Computed values

| compound | space group | case | method | result |
|---|---|---|---|---|
| GaOF | #92 | at 600 K | r²SCAN | κ_L 4.8 W m⁻¹ K⁻¹; isotope-pure lattice thermal conductivity (LTC) 4.8 W m⁻¹ K⁻¹; phonon thermal conductivity κ_ph in grains of size 100 nm 3.8 W m⁻¹ K⁻¹; phononic thermal diffusivity 1.4 mm²/s; constant-volume volumetric heat capacity ρc_v 3.44 MJ/(m³ K); heat-capacity-weighted anharmonic linewidth-to-frequency ratio in percent 4.1 |
| CuCoGeS4 | #74 | at 300 K | r²SCAN | lattice thermal conductivity (κ_l) along [100] 12 W m⁻¹ K⁻¹; phonon thermal conductivity along b 11 W m⁻¹ K⁻¹; lattice thermal conductivity along the c axis 13 W m⁻¹ K⁻¹ |
| Mg2NiWO6 | R3 | at 300 K | r2SCAN+U | lattice thermal conductivity (κ_l) along [100] 7.0 W m⁻¹ K⁻¹; phonon thermal conductivity along b 7.0 W m⁻¹ K⁻¹; lattice thermal conductivity along the c axis 7.1 W m⁻¹ K⁻¹ |
| chalcopyrite-type CuPN2 | - | at 600 K | r²SCAN | lattice thermal conductivity (κ_l) along [100] 5.7 W m⁻¹ K⁻¹; phonon thermal conductivity along b 5.7 W m⁻¹ K⁻¹; lattice thermal conductivity along the c axis 7.5 W m⁻¹ K⁻¹ |
| NaTiO(AsO4) | #14 | at 300 K | r²SCAN | lattice thermal conductivity (κ_l) along [100] 2.5 W m⁻¹ K⁻¹; phonon thermal conductivity along b 2.8 W m⁻¹ K⁻¹; lattice thermal conductivity along the c axis 2.6 W m⁻¹ K⁻¹ |
| chromium antimony triselenide | #11 | at 600 K | r2SCAN+rVV10 | lattice thermal conductivity (κ_l) along [100] 2.6 W m⁻¹ K⁻¹; phonon thermal conductivity along b 4.1 W m⁻¹ K⁻¹; lattice thermal conductivity along the c axis 0.56 W m⁻¹ K⁻¹ |
| durangite (NaAl(AsO4)F) | - | at 300 K | r²SCAN | lattice thermal conductivity (κ_l) along [100] 6.1 W m⁻¹ K⁻¹; phonon thermal conductivity along b 6.1 W m⁻¹ K⁻¹; lattice thermal conductivity along the c axis 5.2 W m⁻¹ K⁻¹ |
| Ca3Ga2N4 | #12 | at 300 K | r²SCAN | lattice thermal conductivity (κ_l) along [100] 8.3 W m⁻¹ K⁻¹; phonon thermal conductivity along b 12 W m⁻¹ K⁻¹; lattice thermal conductivity along the c axis 8.7 W m⁻¹ K⁻¹ |
| cobalt orthoborate | #58 | at 600 K | r2SCAN+U | lattice thermal conductivity (κ_l) along [100] 3.7 W m⁻¹ K⁻¹; phonon thermal conductivity along b 3.4 W m⁻¹ K⁻¹; lattice thermal conductivity along the c axis 3.4 W m⁻¹ K⁻¹ |
| ZrCoAs | F-43m | at 300 K | r²SCAN | κ_L 23 W m⁻¹ K⁻¹; isotope-pure lattice thermal conductivity (LTC) 24 W m⁻¹ K⁻¹; phonon thermal conductivity κ_ph in grains of size 100 nm 15 W m⁻¹ K⁻¹; phononic thermal diffusivity 9.9 mm²/s; constant-volume volumetric heat capacity ρc_v 2.34 MJ/(m³ K); heat-capacity-weighted anharmonic linewidth-to-frequency ratio in percent 0.43 |
| Ca2NiCoSi4O12 | #5 | at 300 K | r2SCAN+U | κ_L 7.3 W m⁻¹ K⁻¹; isotope-pure lattice thermal conductivity (LTC) 7.3 W m⁻¹ K⁻¹; phonon thermal conductivity κ_ph in grains of size 100 nm 5.3 W m⁻¹ K⁻¹; phononic thermal diffusivity 2.9 mm²/s; constant-volume volumetric heat capacity ρc_v 2.54 MJ/(m³ K); heat-capacity-weighted anharmonic linewidth-to-frequency ratio in percent 1.4 |
| Cu2CdSiTeS3 | #8 | at 300 K | r²SCAN | κ_L 3.4 W m⁻¹ K⁻¹; isotope-pure lattice thermal conductivity (LTC) 3.5 W m⁻¹ K⁻¹; phonon thermal conductivity κ_ph in grains of size 100 nm 1.5 W m⁻¹ K⁻¹; phononic thermal diffusivity 1.9 mm²/s; constant-volume volumetric heat capacity ρc_v 1.78 MJ/(m³ K); heat-capacity-weighted anharmonic linewidth-to-frequency ratio in percent 3.8 |
| molybdenum sulfide selenide | #187 | at 300 K | r2SCAN+rVV10 | lattice thermal conductivity (κ_l) along [100] 70 W m⁻¹ K⁻¹; phonon thermal conductivity along b 70 W m⁻¹ K⁻¹; lattice thermal conductivity along the c axis 1.6 W m⁻¹ K⁻¹ |
| holmium oxychloride | #129 | at 300 K | r²SCAN | lattice thermal conductivity (κ_l) along [100] 7.1 W m⁻¹ K⁻¹; phonon thermal conductivity along b 7.1 W m⁻¹ K⁻¹; lattice thermal conductivity along the c axis 1.4 W m⁻¹ K⁻¹ |
| YMoN3 | #26 | at 300 K | r²SCAN | lattice thermal conductivity (κ_l) along [100] 8.0 W m⁻¹ K⁻¹; phonon thermal conductivity along b 6.6 W m⁻¹ K⁻¹; lattice thermal conductivity along the c axis 5.1 W m⁻¹ K⁻¹ |
| La2YScS6 | #14 | at 600 K | r²SCAN | κ_L 0.95 W m⁻¹ K⁻¹; isotope-pure lattice thermal conductivity (LTC) 0.95 W m⁻¹ K⁻¹; phonon thermal conductivity κ_ph in grains of size 100 nm 0.84 W m⁻¹ K⁻¹; phononic thermal diffusivity 0.57 mm²/s; constant-volume volumetric heat capacity ρc_v 1.68 MJ/(m³ K); heat-capacity-weighted anharmonic linewidth-to-frequency ratio in percent 5.7 |
| RbHB2P2O9 | #14 | at 300 K | r²SCAN | κ_L 1.4 W m⁻¹ K⁻¹; isotope-pure lattice thermal conductivity (LTC) 1.4 W m⁻¹ K⁻¹; phonon thermal conductivity κ_ph in grains of size 100 nm 1.3 W m⁻¹ K⁻¹; phononic thermal diffusivity 0.73 mm²/s; constant-volume volumetric heat capacity ρc_v 1.87 MJ/(m³ K) |
| CaFe2O4-type BaDy2O4 | - | at 600 K | r²SCAN | κ_L 3.0 W m⁻¹ K⁻¹; isotope-pure lattice thermal conductivity (LTC) 3.0 W m⁻¹ K⁻¹; phonon thermal conductivity κ_ph in grains of size 100 nm 2.4 W m⁻¹ K⁻¹; phononic thermal diffusivity 1.2 mm²/s; constant-volume volumetric heat capacity ρc_v 2.55 MJ/(m³ K); heat-capacity-weighted anharmonic linewidth-to-frequency ratio in percent 5.2 |
| chalcopyrite CdSiSb2 | - | at 600 K | r2SCAN+rVV10 | κ_L 2.5 W m⁻¹ K⁻¹; isotope-pure lattice thermal conductivity (LTC) 2.5 W m⁻¹ K⁻¹; phonon thermal conductivity κ_ph in grains of size 100 nm 1.5 W m⁻¹ K⁻¹; phononic thermal diffusivity 1.8 mm²/s; constant-volume volumetric heat capacity ρc_v 1.36 MJ/(m³ K); heat-capacity-weighted anharmonic linewidth-to-frequency ratio in percent 2.5 |
| Ca2RhHfO6 | #14 | at 600 K | r²SCAN | κ_L 3.0 W m⁻¹ K⁻¹; isotope-pure lattice thermal conductivity (LTC) 3.0 W m⁻¹ K⁻¹; phonon thermal conductivity κ_ph in grains of size 100 nm 2.4 W m⁻¹ K⁻¹; phononic thermal diffusivity 0.92 mm²/s; constant-volume volumetric heat capacity ρc_v 3.25 MJ/(m³ K); heat-capacity-weighted anharmonic linewidth-to-frequency ratio in percent 4.3 |
| Sr5Sn2As6 | Pbam | at 600 K | r2SCAN+rVV10 | κ_L 1.0 W m⁻¹ K⁻¹; isotope-pure lattice thermal conductivity (LTC) 1.0 W m⁻¹ K⁻¹; phonon thermal conductivity κ_ph in grains of size 100 nm 0.85 W m⁻¹ K⁻¹; phononic thermal diffusivity 0.70 mm²/s; constant-volume volumetric heat capacity ρc_v 1.43 MJ/(m³ K); heat-capacity-weighted anharmonic linewidth-to-frequency ratio in percent 3.5 |
| Rb2MnO3 | #63 | at 300 K | r2SCAN+U | lattice thermal conductivity (κ_l) along [100] 1.2 W m⁻¹ K⁻¹; phonon thermal conductivity along b 1.1 W m⁻¹ K⁻¹; lattice thermal conductivity along the c axis 4.2 W m⁻¹ K⁻¹ |
| GdYV2O8 | #119 | at 600 K | r²SCAN | lattice thermal conductivity (κ_l) along [100] 3.7 W m⁻¹ K⁻¹; phonon thermal conductivity along b 3.7 W m⁻¹ K⁻¹; lattice thermal conductivity along the c axis 4.5 W m⁻¹ K⁻¹ |
| SrCa2SbN | #123 | at 600 K | r²SCAN | κ_L 2.0 W m⁻¹ K⁻¹; isotope-pure lattice thermal conductivity (LTC) 2.0 W m⁻¹ K⁻¹; phonon thermal conductivity κ_ph in grains of size 100 nm 1.8 W m⁻¹ K⁻¹; phononic thermal diffusivity 1.2 mm²/s; constant-volume volumetric heat capacity ρc_v 1.65 MJ/(m³ K); heat-capacity-weighted anharmonic linewidth-to-frequency ratio in percent 5.9 |